We ran DFT (r2SCAN) on CeZnGa in No. 194 and found that its electric field gradient V$_{zz}$ at Zn is 8.33 ×10²¹ V/m², its asymmetry parameter η of the Zn EFG tensor is 0.03, its absolute value of the nuclear quadrupole coupling constant of zinc is 24.6 MHz, its maximum zinc nuclear quadrupole resonance (NQR) frequency is 7.37 MHz, its electric field gradient V$_{zz}$ at Ga is 2.57 ×10²¹ V/m² and its asymmetry parameter η of the Ga EFG tensor is 0.05.
We ran r2SCAN+rVV10 on Na$_{8}$Sb$_{2}$Se in No. 71 and found that its Sb 5s electron count per atom (filled states) is 1.7, its occupied Sb 5s band centre relative to the VBM is -7.94 eV, its Sb 5p electron count per atom (filled states) is 4.8, its occupied Sb 5p band centre relative to the VBM is -0.99 eV, its Se 4p electron count per atom (filled states) is 5.3 and its occupied Se 4p band centre relative to the VBM is -2.52 eV.
When Fr$_{2}$Cu$_{3}$SnF$_{12}$ in No. 166 is calculated with DFT (r2SCAN), the E$_{hull}$ is 0.0 meV atom⁻¹, the theoretical density is 5.41 g/cm3 and the formation energy with SOC is -2.411 eV atom⁻¹.
When PrV$_{2}$Al$_{20}$ in No. 227 is calculated with DFT (r2SCAN), the Pr 5d electron count per atom (filled states) is 2.8, the band center ε_5d − E$_{F}$ of occupied Pr states is -3.16 eV, the V 3d electron count per atom (filled states) is 4.3, the band center ε_3d − E$_{F}$ of occupied V states is -2.14 eV, the Al 3p electron count per atom (filled states) is 2.1 and the band center ε_3p − E$_{F}$ of occupied Al states is -4.30 eV.
We ran r2SCAN+rVV10 on Cs2Bi2ZnSe5 in Pnma and found that its d$_{NN}$(Zn–Se) is 2.46 angstrom, its d$_{NN}$(Bi–Se) is 2.77 angstrom and its d$_{NN}$(Cs–Se) is 3.51 angstrom.
When a sheet of HfTeSe$_{4}$ in No. 12 (2 layers) is calculated with r2SCAN+D3(BJ), the cleaving energy is 0.33 J/m2.
We ran PET-OMat-S (machine-learned potential) on Zn$_\text{Bi}$ in YBiO$_{3}$ in No. 15 (1 in 8) and found that its energy of substitution is 0.88 eV.
We ran r2SCAN with HSE06 band edges on V$_\text{O}$ in K$_{2}$TiO$_{3}$ in No. 63 (site 8e at 0.37 0 0, in the growth that favours it most) (remark: further charges may be stable) and found that its defect formation energy at the valence band maximum (q = +2) is -5.48 eV, its defect formation energy at the valence band maximum (q = +1) is -2.66 eV and its defect formation energy at the valence band maximum (q = 0) is 1.00 eV.
We ran DFT-PBEsol on CsGeSbBr$_{6}$ in No. 149 (on the lattice of CsSnSbBr6) and found that its lowest zone-center optical phonon frequency (negative if imaginary) is -47.77 cm^-1, its ε$_{∞}$ (isotropic average) is 3.817 and its long-wavelength index of refraction (isotropic average) is 1.954.
We ran DFT (r2SCAN) on NbMnCo in No. 63 and found that its transport spin polarization for the optimal current direction is 0.00 %, its maximum altermagnetic spin splitting is 0.00 eV, its average AM spin splitting is 0.000 eV and its altermagnetic (AM) stabilisation energy ΔE = min(E$_{non}$-AM) − min(E$_{AM}$) is -34.6 meV per magnetic atom.
When V$_\text{F}$ (q = 0) (6-fold site) in Cs$_{2}$ZnF$_{5}$ in No. 123 (32-atom cell) is calculated with hybrid DFT (HSE06), the density of states N(E) averaged over approximately E$_{F}$ ± 0.4 eV is 0.371 states/eV per atom.
We ran MACE-MPA-0 (machine-learned potential) on distorted-rutile NbO$_{2}$ in No. 88 (+1.2% shear strain between [001] and [110]) (remark: without LO-TO splitting) and found that its maximum zone-center phonon frequency (no LO-TO splitting) is 626 cm^-1.
We ran DFT (r2SCAN) on MgW$_{2}$Rh$_{9}$ in No. 123 and found that its average Bader volume of Mg is 5.0 Å^3, its average Bader volume of W is 12.9 Å^3 and its average Bader volume of Rh is 15.5 Å^3.
We ran r2SCAN+rVV10 on InAsS3 in Cmc21 and found that its dE_g/dP is -50.8 meV/GPa, its theoretical band gap volume deformation potential is 1.65 eV, its theoretical derivative of the smallest direct gap with respect to ln V is 1.74 eV and its bulk modulus (K) is 32.5 GPa.
When Ba$_{2}$InGa$_{2}$Sb$_{4}$ in No. 12 is calculated with r2SCAN+rVV10, the Sb 5p projected DOS at the Fermi level (states/eV per Sb atom) is 0.14.
We ran r2SCAN+rVV10 on the 155Gd Mössbauer spectrum of Cs2GdYTe4 in P-3m1 and found that its δ(Gd) relative to the SmPd$_{3}$ source is 0.54 mm/s, its eQV_zz(Gd) is 0.34 mm/s, its electric field gradient V$_{zz}$ at Gd is 0.77 ×10²¹ V/m² and its asymmetry parameter η of the Gd EFG tensor is 0.05.
When holes in Sr2GeN2 in Cmce is calculated with r2SCAN + SOC (remark: The undoped crystal's own electrons and holes change the coefficient by 10 μV/K or more up to 10²⁰ per cm³ at 300 K, up to 10²⁰ at 600 K and up to 10²⁰ at 900 K, and the second set's often at heavier doping and lower temperature too. Those values, of which some even have their sign reversed, hang on the overlap, and on giving electrons and holes the same relaxation time. r2SCAN can close a real gap. HSE06 gives these bands a gap of 0.01 eV), the maximum PF/τ at 300 K is 4.1 ×10¹⁰ W/(m K² s), the maximum PF/τ at 600 K is 9.3 ×10¹⁰ W/(m K² s) and the maximum PF/τ at 900 K is 12 ×10¹⁰ W/(m K² s).
We ran hybrid DFT (HSE06) on ErCuW$_{2}$O$_{8}$ in No. 2 and found that its high-frequency relative permittivity is 4.42, its index of refraction (n) is 2.10, its Δn is 0.208, its optical reflectivity at photon energies below E$_{g}$ is 0.126 and its α$_{e}$ is 19.3 Å³ per formula unit.
We ran DFT (r2SCAN) on Pd$_{2}$AgBi$_{2}$ in No. 71 and found that its imaginary part of the interband dielectric function at 3 eV is 15 and its imaginary part of the interband dielectric function at 5 eV is 7.1.
When Mg$_{4}$P$_{6}$N$_{12}$Se in No. 217 is calculated with DFT (r2SCAN), the average volume per atom is 12.6 Å³ per atom.
We ran DFT (r2SCAN) on ScRuGe$_{2}$ in No. 55 and found that its average Bader volume of Sc is 10.9 Å^3, its average Bader volume of Ru is 18.0 Å^3 and its average Bader volume of Ge is 18.2 Å^3.
When Sr2FeSbO6 in C2/m is calculated with r2SCAN+U, the magnetization M is 0.00 Bohr magnetons per atom.
When CuMnS2 in P-4m2 is calculated with DFT (r2SCAN), the local magnetic moment on Cu is -0.20 μ_B, the local magnetic moment on Mn is 3.90 μ_B and the local magnetic moment on S is -0.08 μ_B.
When ordered Ta$_{1.5}$Nb$_{0.5}$Os in No. 65 is calculated with DFT (r2SCAN), the volume-normalised absorption cross-section of a small spherical particle in water over 400–700 nm is 8.7 μm²/μm³ and the volume-normalised absorption cross-section of a small spherical particle in water over 700–1350 nm is 3.0 μm²/μm³.
When amorphous aluminum lanthanum hafnium oxide (La/(Al+La+Hf) = 0.36, Hf/(Al+La+Hf) = 0.18) is calculated with r2SCAN+rVV10 (remark: a learned potential made the glass), the Cahill–Pohl κ$_{min}$ at 300 K is 0.92 W/(m·K), the high-temperature limit of the Cahill-Pohl minimum thermal conductivity is 1.0 W/(m·K), the longitudinal sound speed c$_{L}$ is 5.12 km s⁻¹ and the transverse elastic wave velocity is 2.71 km s⁻¹.
When YAu$_{6}$In in No. 25 is calculated with DFT (r2SCAN), the E$_{form}$ is -0.42 eV atom⁻¹.
We ran r2SCAN+rVV10 with HSE06 band edges on the cubic SiC$_{2}$N$_{4}$(111)/rhombohedral MgB$_{9}$N(0001) interface and found that its E$_{v}$(SiC$_{2}$N$_{4}$) - E$_{v}$(MgB$_{9}$N) is -2.39 eV and its E$_{c}$(SiC$_{2}$N$_{4}$) - E$_{c}$(MgB$_{9}$N) is 0.82 eV.
When beta-MnS in F-43m is calculated with OFR2, the spin contribution to the Mn magnetic moment is 3.87 μ_B. Experimentally, it has an ordered moment of 5 μB (β, zinc blende, for Mn).
We ran DFT-PBEsol on Mn$_{2}$CuGe in No. 123 and found that its lowest zone-center optical phonon frequency (negative if imaginary) is 169.3 cm^-1.
When PdPt2Be3 in P-3m1 is calculated with DFT (r2SCAN), the ρλ figure of merit along the worst transport axis is 10.3 ×10⁻¹⁶ Ω m².
When Sc$_{4}$HfCd in No. 123 is calculated with DFT-PBEsol, the E$_{form}$ is -0.07 eV atom⁻¹.
We ran DFT (r2SCAN) on V$_{3}$Cu$_{2}$ in No. 139 and found that its E$_{form}$ is 0.00 eV atom⁻¹.